* Cs2Ba4CuZn4Si29 [I-4]: r2SCAN magnetic moment 0.00 μB/formula unit